{"formula": "TiNb3O6", "sg": "R-3", "xc": "r2SCAN+U+SOC", "remark": "The undoped crystal's own electrons and holes change the coefficient by 10 μV/K or more up to 10¹⁸ per cm³ at 600 K and up to 10²⁰ at 900 K, and the second set's often at heavier doping and lower temperature too. Those values hang on the gap, and on giving electrons and holes the same relaxation time. HSE06 gives these bands a gap of 1.36 eV", "thermoelectric power of the undoped crystal at 600 K [μV K⁻¹]": 131, "thermoelectric power of the undoped crystal at 900 K [μV K⁻¹]": 99}
{"formula": "Sc3Cu2Ga3", "sg": "Cmcm", "xc": "HSE", "DOS within ~0.4 eV of E_F [states/eV per atom]": 0.414}
{"formula": "Y2MgPdO5", "sg": "Pca21", "xc": "r²SCAN", "total magnetic moment per atom [Bohr magnetons per atom]": 0.00}
{"formula": "lithium copper telluride LiCuTe", "sg": "F4̄3m, no. 216", "xc": "r²SCAN", "total magnetic moment per atom [Bohr magnetons per atom]": 0.00}
{"formula": "rubidium titanium iodide RbTiI₃", "sg": "C2/m, no. 12", "xc": "HSE", "calculated band-gap energy [eV]": 2.42}
{"formula": "rhodium monoarsenide (RhAs)", "sg": "Pnma, no. 62", "xc": "r²SCAN", "highest phonon frequency ω_max [cm-1]": 265, "arithmetic mean of the phonon frequencies [cm-1]": 161, "Θ_D from the first moment of the phonon DOS [K]": 310, "maximum phonon gap [cm-1]": 0, "vibrational energy at 0 K [meV per atom]": 30.0, "constant-volume specific heat (Cv, 298 K) [kJ/(kg K)]": 0.265}
{"formula": "Nb6IrAu", "sg": "Pm-3", "xc": "r²SCAN", "plasma energy [eV]": 2.98, "root mean square (RMS) electron velocity on the Fermi surface [×10⁵ m/s]": 2.71, "bulk resistivity × electron mean free path [×10⁻¹⁶ Ω m²]": 16.6}
{"formula": "MgIn5Ga4", "sg": "P4/mmm", "xc": "r²SCAN", "E_form [eV/atom]": 0.07}